DFT results

r²SCAN gives ZnWO4 (P2/c) a unit-cell volume of 132.4 Å³ and a number of formula units Z of 2.
PBEsol predicts that RuCoNi<sub>2</sub>Ge<sub>4</sub> (Pm) has a unit-cell volume (Z = 2) of 214.2 Å³ and a volume per atom of 13.39 Å³.
PBE predicts that Sc2O3 (Pbcn) has a unit-cell volume (20 atoms) of 231.5 Å³.
AM05 gives antimony(III,V) oxide (Pna2<sub>1</sub>) a unit-cell volume (24 atoms) of 316.1 Å³ and a volume per atom of 13.17 Å³.
r²SCAN+rVV10 predicts that NaInI<sub>2</sub> (R-3m) has a unit-cell volume (hexagonal axes) of 443.8 Å³ and a number of atoms in the cell of 12.
HSE06 gives BaTa<sub>6</sub>O<sub>16</sub> (Amm2) a unit-cell volume (Z = 2) of 601.2 Å³ and a volume per atom of 13.07 Å³.
PET-OMat-S+D3(BJ) (machine-learned potential) predicts that Al5Sb3Te3 (Pmm2) has a unit-cell volume (11 atoms) of 332.5 Å³.
r²SCAN+rVV10 predicts that BiCo<sub>2</sub>O<sub>6</sub> (P-31m) has a unit-cell volume of 93.15 Å³ and a number of formula units Z of 1.
r²SCAN gives Ca<sub>2</sub>RhIrO<sub>6</sub> (C2/m) a unit-cell volume of 224.2 Å³ and a number of formula units Z of 2.
r²SCAN gives LaY4Al (P4/mmm) a unit-cell volume of 186.5 Å³, a number of atoms in the cell of 6 and a volume per atom of 31.09 Å³.
PET-MAD-S 1.6 (machine-learned potential) gives TiNbWRu<sub>3</sub> (P4mm) a unit-cell volume (Z = 1) of 90.49 Å³.
PBE predicts that Ti<sub>3</sub>Se<sub>4</sub> (P6<sub>3</sub>/m) has a unit-cell volume of 304.1 Å³ and a number of atoms in the cell of 14.
r²SCAN predicts that MgIrAl (P-62m) has a unit-cell volume (Z = 3) of 146.2 Å³ and a volume per atom of 16.24 Å³.
revTPSS predicts that Zr<sub>4</sub>GaN<sub>2</sub>S (P-6m2) has a unit-cell volume of 123.2 Å³, a number of formula units Z of 1 and a volume per atom of 15.40 Å³.
PBEsol gives CoIn<sub>2</sub>GeO<sub>6</sub> (R3) a unit-cell volume (hexagonal axes, Z = 3) of 331.9 Å³.
r²SCAN predicts that Ta<sub>2</sub>VC<sub>3</sub> (Immm) has a unit-cell volume of 125.9 Å³ and a number of atoms in the cell of 12.
r²SCAN predicts that LaCoAl (P2<sub>1</sub>/c) has a unit-cell volume of 252.7 Å³ and a number of formula units Z of 4.
MACE-MPA-0 (machine-learned potential) predicts that In<sub>2</sub>GaAlP<sub>3</sub>As (Cm) has a unit-cell volume of 388.2 Å³, a number of formula units Z of 2 and a volume per atom of 24.26 Å³.
PBEsol predicts that Sn2GeSi (P21/m) has a unit-cell volume of 221.6 Å³, a number of formula units Z of 2 and a volume per atom of 27.70 Å³.
r²SCAN gives Ag2CdI4 (P-42m) a unit-cell volume (7 atoms) of 269.1 Å³.
r²SCANh gives thallous telluride (C2/c) a unit-cell volume (Z = 44) of 4602 Å³ and a volume per atom of 34.86 Å³.
LDA predicts that TlGaS2 (P3m1) has a unit-cell volume of 183.9 Å³ and a number of atoms in the cell of 8.
r²SCAN+D3(BJ) predicts that In<sub>3</sub>GaS<sub>4</sub> (Cm) has a unit-cell volume of 402.3 Å³, a number of atoms in the cell of 16 and a volume per atom of 25.14 Å³.
r²SCAN predicts that K<sub>2</sub>CoSiO<sub>4</sub> (I-4) has a unit-cell volume of 228.8 Å³, a number of atoms in the cell of 16 and a volume per atom of 14.30 Å³.
HSE06 predicts that KAuCl4 (Cmcm) has a unit-cell volume (Z = 4) of 789.4 Å³.
r²SCAN gives Mg<sub>2</sub>Al<sub>4</sub>Ge<sub>5</sub>O<sub>18</sub> (Cccm) a unit-cell volume (Z = 4) of 1713 Å³.
r²SCAN+rVV10 predicts that ThCl<sub>2</sub>F<sub>2</sub> (C2/m) has a unit-cell volume of 2113 Å³, a number of atoms in the cell of 100 and a volume per atom of 21.13 Å³.
optB88-vdW gives Ti<sub>2</sub>TaCu<sub>3</sub> (P2/m) a unit-cell volume (Z = 1) of 88.12 Å³.
MACE-MPA-0 (machine-learned potential) gives UPt<sub>4</sub>B (P6/mmm) a unit-cell volume (Z = 2) of 197.5 Å³.
PBEsol predicts that Rb<sub>2</sub>PdF<sub>6</sub> (Fm-3m) has a unit-cell volume (Z = 4) of 627.0 Å³ and a volume per atom of 17.42 Å³.
r²SCAN predicts that AsPSe<sub>3</sub> (P3) has a unit-cell volume of 1607 Å³ and a number of atoms in the cell of 60.
r²SCAN gives Ag<sub>2</sub>CdGeS<sub>4</sub> (Pc) a unit-cell volume (16 atoms) of 369.0 Å³.